When Ba2CuPtO6 (P-3m1) is calculated with r²SCAN, the E_above_hull is 58 meV per atom, the cohesive energy of the solid is 4.70 eV atom⁻¹, the Fermi-level density of states is 0.31 per eV per atom, the band-structure Sommerfeld coefficient γ$_{band}$ is 7.3 mJ/(mol K²), the theoretical density is 7.27 g/cc and the formation energy E$_{f}$ calculated with spin–orbit coupling (SOC) is -1.642 eV atom⁻¹.
When Mo$_{4}$ZnGaC$_{2}$ (P$\bar{6}$m2) is calculated with r²SCAN, the E_above_hull is 90 meV per atom, the cohesive energy of the solid is 5.33 eV atom⁻¹, the Fermi-level density of states is 0.46 per eV per atom, the band-structure Sommerfeld coefficient γ$_{band}$ is 8.72 mJ/(mol K²) and the theoretical density is 8.54 g/cc.
We ran r²SCAN on CrNi$_{5}$P (P4/mmm) and found that its E_above_hull is 38 meV per atom, its cohesive energy of the solid is 4.53 eV atom⁻¹, its Fermi-level density of states is 0.84 per eV per atom, its band-structure Sommerfeld coefficient γ$_{band}$ is 13.86 mJ/(mol K²) and its theoretical density is 7.89 g/cc.
We ran r²SCAN on HfCoCu (Cmcm) and found that its E_above_hull is 105 meV per atom, its cohesive energy of the solid is 5.18 eV atom⁻¹, its Fermi-level density of states is 0.73 per eV per atom, its band-structure Sommerfeld coefficient γ$_{band}$ is 5.16 mJ/(mol K²), its theoretical density is 11.78 g/cc and its formation energy E$_{f}$ calculated with spin–orbit coupling (SOC) is -0.193 eV atom⁻¹.
When Ta$_{6}$NbMo$_{5}$ (Cmmm) is calculated with r²SCAN, the E_above_hull is 17 meV per atom, the cohesive energy of the solid is 7.02 eV atom⁻¹, the Fermi-level density of states is 0.84 per eV per atom, the band-structure Sommerfeld coefficient γ$_{band}$ is 23.6 mJ/(mol K²), the theoretical density is 13.62 g/cc and the formation energy E$_{f}$ calculated with spin–orbit coupling (SOC) is -0.164 eV atom⁻¹.
When Ti$_{2}$PtZn (I4/mmm) is calculated with r²SCAN, the E_above_hull is 64 meV per atom, the cohesive energy of the solid is 4.74 eV atom⁻¹, the Fermi-level density of states is 0.71 per eV per atom, the band-structure Sommerfeld coefficient γ$_{band}$ is 6.72 mJ/(mol K²), the theoretical density is 9.62 g/cc and the formation energy E$_{f}$ calculated with spin–orbit coupling (SOC) is -0.610 eV atom⁻¹.
When CaRh (Cmcm) is calculated with r²SCAN, the E_above_hull is 48 meV per atom, the cohesive energy of the solid is 4.11 eV atom⁻¹, the Fermi-level density of states is 0.47 per eV per atom, the band-structure Sommerfeld coefficient γ$_{band}$ is 2.22 mJ/(mol K²) and the theoretical density is 5.78 g/cc.
When Ca3Ir4Sn13 (Pm-3n) is calculated with r²SCAN, the E_above_hull is 0.0 meV per atom, the cohesive energy of the solid is 4.30 eV atom⁻¹, the Fermi-level density of states is 0.49 per eV per atom, the band-structure Sommerfeld coefficient γ$_{band}$ is 23.0 mJ/(mol K²), the theoretical density is 8.68 g/cc and the formation energy E$_{f}$ calculated with spin–orbit coupling (SOC) is -0.430 eV atom⁻¹.
We ran r²SCAN on SrRh2Al5 (Immm) and found that its E_above_hull is 42 meV per atom, its cohesive energy of the solid is 4.54 eV atom⁻¹, its Fermi-level density of states is 0.43 per eV per atom, its band-structure Sommerfeld coefficient γ$_{band}$ is 8.08 mJ/(mol K²) and its theoretical density is 4.77 g/cc.
When Hf$_{3}$Zr$_{2}$In$_{3}$ (Pmmm) is calculated with r²SCAN, the E_above_hull is 28 meV per atom, the cohesive energy of the solid is 4.99 eV atom⁻¹, the Fermi-level density of states is 0.81 per eV per atom, the band-structure Sommerfeld coefficient γ$_{band}$ is 15.36 mJ/(mol K²), the theoretical density is 10.1 g/cc and the formation energy E$_{f}$ calculated with spin–orbit coupling (SOC) is -0.285 eV atom⁻¹.
We ran r²SCAN on Ba$_{2}$Ru$_{3}$O$_{10}$ (C2/m) and found that its E_above_hull is 24 meV per atom, its cohesive energy of the solid is 5.13 eV atom⁻¹, its Fermi-level density of states is 0.32 per eV per atom, its band-structure Sommerfeld coefficient γ$_{band}$ is 11.4 mJ/(mol K²) and its theoretical density is 6.29 g/cc.
We ran r²SCAN on Ca$_{3}$Zn$_{2}$Ga$_{2}$ (Pbcm) and found that its E_above_hull is 37 meV per atom, its cohesive energy of the solid is 2.53 eV atom⁻¹, its Fermi-level density of states is 0.36 per eV per atom, its band-structure Sommerfeld coefficient γ$_{band}$ is 5.95 mJ/(mol K²) and its theoretical density is 3.96 g/cc.
We ran r2SCAN+rVV10 on Ba$_{4}$GeSeBr$_{2}$ (P2/m) and found that its E_above_hull is 11 meV per atom, its cohesive energy of the solid is 4.13 eV atom⁻¹, its Fermi-level density of states is 0.10 per eV per atom, its band-structure Sommerfeld coefficient γ$_{band}$ is 1.84 mJ/(mol K²) and its theoretical density is 4.67 g/cc.
We ran r²SCAN on MgPd$_{3}$Au (C2/c) and found that its E_above_hull is 10 meV per atom, its cohesive energy of the solid is 3.92 eV atom⁻¹, its Fermi-level density of states is 0.35 per eV per atom, its band-structure Sommerfeld coefficient γ$_{band}$ is 4.20 mJ/(mol K²), its theoretical density is 11.46 g/cc and its formation energy E$_{f}$ calculated with spin–orbit coupling (SOC) is -0.435 eV atom⁻¹.
We ran r²SCAN on Nb3Au2N (P4132) and found that its E_above_hull is 0.0 meV per atom, its cohesive energy of the solid is 5.77 eV atom⁻¹, its Fermi-level density of states is 0.72 per eV per atom, its band-structure Sommerfeld coefficient γ$_{band}$ is 10.14 mJ/(mol K²), its theoretical density is 12.64 g/cc and its formation energy E$_{f}$ calculated with spin–orbit coupling (SOC) is -0.642 eV atom⁻¹.
We ran r²SCAN on SrAuAl$_{6}$ (P4/mmm) and found that its E_above_hull is 5 meV per atom, its cohesive energy of the solid is 3.69 eV atom⁻¹, its Fermi-level density of states is 0.21 per eV per atom, its band-structure Sommerfeld coefficient γ$_{band}$ is 4.00 mJ/(mol K²), its theoretical density is 4.54 g/cc and its formation energy E$_{f}$ calculated with spin–orbit coupling (SOC) is -0.356 eV atom⁻¹.
We ran r²SCAN on Pd$_{5}$Ga$_{3}$ (Pbam) and found that its E_above_hull is 13 meV per atom, its cohesive energy of the solid is 4.26 eV atom⁻¹, its Fermi-level density of states is 0.39 per eV per atom, its band-structure Sommerfeld coefficient γ$_{band}$ is 7.36 mJ/(mol K²) and its theoretical density is 10.57 g/cc.
When Mg$_{2}$Pd$_{2}$Pt$_{4}$P (I4/mmm) is calculated with r²SCAN, the E_above_hull is 44 meV per atom, the cohesive energy of the solid is 4.84 eV atom⁻¹, the Fermi-level density of states is 0.42 per eV per atom, the band-structure Sommerfeld coefficient γ$_{band}$ is 8.82 mJ/(mol K²), the theoretical density is 12.3 g/cc and the formation energy E$_{f}$ calculated with spin–orbit coupling (SOC) is -0.616 eV atom⁻¹.
We ran r2SCAN+rVV10 on PdCr3Te8 (R-3m) and found that its E_above_hull is 43 meV per atom, its cohesive energy of the solid is 3.31 eV atom⁻¹, its Fermi-level density of states is 0.39 per eV per atom, its band-structure Sommerfeld coefficient γ$_{band}$ is 11.0 mJ/(mol K²), its theoretical density is 6.68 g/cc and its formation energy E$_{f}$ calculated with spin–orbit coupling (SOC) is -0.336 eV atom⁻¹.
We ran r²SCAN on Ti$_{4}$MoIn$_{3}$ (P4/mmm) and found that its E_above_hull is 40 meV per atom, its cohesive energy of the solid is 4.18 eV atom⁻¹, its Fermi-level density of states is 0.56 per eV per atom, its band-structure Sommerfeld coefficient γ$_{band}$ is 10.64 mJ/(mol K²) and its theoretical density is 7.16 g/cc.
When Heusler LiAg$_{2}$Sn (Fm$\bar{3}$m) is calculated with r²SCAN, the E_above_hull is 10 meV per atom, the cohesive energy of the solid is 2.84 eV atom⁻¹, the Fermi-level density of states is 0.23 per eV per atom, the band-structure Sommerfeld coefficient γ$_{band}$ is 2.12 mJ/(mol K²), the theoretical density is 7.82 g/cc and the formation energy E$_{f}$ calculated with spin–orbit coupling (SOC) is -0.192 eV atom⁻¹.
We ran r²SCAN on La$_{6}$Ru$_{2}$RhPt (R3) and found that its E_above_hull is 60 meV per atom, its cohesive energy of the solid is 5.28 eV atom⁻¹, its Fermi-level density of states is 0.51 per eV per atom, its band-structure Sommerfeld coefficient γ$_{band}$ is 12.1 mJ/(mol K²), its theoretical density is 7.51 g/cc and its formation energy E$_{f}$ calculated with spin–orbit coupling (SOC) is -0.536 eV atom⁻¹.
We ran r²SCAN on WCoPt14 (P4/mmm) and found that its E_above_hull is 22 meV per atom, its cohesive energy of the solid is 5.90 eV atom⁻¹, its Fermi-level density of states is 0.99 per eV per atom, its band-structure Sommerfeld coefficient γ$_{band}$ is 37.3 mJ/(mol K²), its theoretical density is 20.45 g/cc and its formation energy E$_{f}$ calculated with spin–orbit coupling (SOC) is -0.122 eV atom⁻¹.
We ran r2SCAN+rVV10 on CaEu$_{2}$Te$_{3}$ (P$\bar{3}$m1) and found that its E_above_hull is 5 meV per atom, its cohesive energy of the solid is 4.37 eV atom⁻¹, its Fermi-level density of states is 0.15 per eV per atom, its band-structure Sommerfeld coefficient γ$_{band}$ is 2.10 mJ/(mol K²), its theoretical density is 5.97 g/cc and its formation energy E$_{f}$ calculated with spin–orbit coupling (SOC) is -1.942 eV atom⁻¹.